Computed values

orthorhombic scandium iron phosphide Sc3Fe4P4 [Immm] / DFT-r2SCAN / shear modulus: 71.5 GPa / Young's modulus: 176 GPa / Poisson ratio: 0.23 / density: 5.21 g/cm³ / hydrostatic bulk modulus: 97.2 GPa / universal anisotropy index: 1.9
rhombohedral GeAs (germanium arsenide) [R3m] / r²SCAN+rVV10 / shear modulus: 25.5 GPa / Young's modulus: 61.9 GPa / Poisson ratio: 0.21 / density: 5.08 g/cm³ / hydrostatic bulk modulus: 25.9 GPa / universal anisotropy index: 4.1; vs expt.: GeAs (tetragonal high-pressure phase (distorted NaCl), quenched, I4mm): density 6.1 g/cm³ (X-ray density)
monoclinic intermetallic IrCuZn [C2/m] / DFT-r2SCAN / shear modulus: 63.6 GPa / Young's modulus: 172 GPa / Poisson ratio: 0.35 / density: 13.5 g/cm³ / hydrostatic bulk modulus: 193 GPa / universal anisotropy index: 1.6
orthorhombic intermetallic RhCuGa2 [Cmme] / DFT-r2SCAN / shear modulus: 80.9 GPa / Young's modulus: 209 GPa / Poisson ratio: 0.29 / density: 9.46 g/cm³ / hydrostatic bulk modulus: 168 GPa / universal anisotropy index: 0.32
orthorhombic AgNiSbS3 [P212121] / DFT-r2SCAN / shear modulus: 10.4 GPa / Young's modulus: 28.1 GPa / Poisson ratio: 0.36 / density: 5.00 g/cm³ / hydrostatic bulk modulus: 29.4 GPa / universal anisotropy index: 1.2
monoclinic ordered BaAg3In0.5Al0.5 [C2/m] / DFT-r2SCAN / shear modulus: 17.1 GPa / Young's modulus: 46.0 GPa / Poisson ratio: 0.34 / density: 6.70 g/cm³ / hydrostatic bulk modulus: 48.6 GPa / universal anisotropy index: 2.2
triclinic C14H34B18CoOS4 [P1] / r²SCAN+rVV10 / shear modulus: 7.0 GPa / Young's modulus: 17.7 GPa / Poisson ratio: 0.26 / density: 1.48 g/cm³ / hydrostatic bulk modulus: 12.2 GPa / universal anisotropy index: 0.99
monoclinic Ba3Se2S [C2/c] / r²SCAN+rVV10 / shear modulus: 24.5 GPa / Young's modulus: 61.5 GPa / Poisson ratio: 0.26 / density: 4.77 g/cm³ / hydrostatic bulk modulus: 42.4 GPa / universal anisotropy index: 1.1